Zn2InNS2 in Imm2
functional: r2SCAN+rVV10
V/N: 18 Å3/atom

Sn(PO4)F in Pnma
functional: r2SCAN
V/N: 13 Å3/atom